Simulation summary

r2SCAN meta-GGA gives Zr₃GeAs in Cmcm, no. 63 a cell volume (Z = 4) of 424.0 Å³.